| Crystal | Space group | Theory | Result |
|---|---|---|---|
| BiAuOSe | P2_1 | r2SCAN | bulk-to-shear modulus ratio 1.67; longitudinal speed of sound 1.96 km s⁻¹; transverse sound velocity 1.13 km s⁻¹; average acoustic velocity 1.26 km s⁻¹; Debye temperature 132 K; κ_L,min 0.29 W/(m K) |
| TaNb2Sn | P4_2/mmc | PBEsol + spin-orbit coupling | ρ (I ∥ a) at 300 K 140 micro-ohm cm; electrical resistivity along the c axis at 300 K 130 micro-ohm cm |
| YAu3 | Pm-3n | r2SCAN | plasma energy ħω_p 2.64 eV; Fermi velocity v_F (rms) 6.84 ×10⁵ m/s; ρλ 54.7 ×10⁻¹⁶ Ω m² |
| RbCeNiSe3 | Cmcm | r²SCAN+rVV10 | Rb 4p PDOS per atom integrated over occupied states 6.0; normalized first moment of the occupied Rb 4p projected density of states about the VBM -10.96 eV; Ce 5d PDOS per atom integrated over occupied states 2.2; Ce 4f PDOS per atom integrated over occupied states 1.1; normalized first moment of the occupied Ce 4f projected density of states about the VBM -0.77 eV; Ni 3d PDOS per atom integrated over occupied states 8.6 |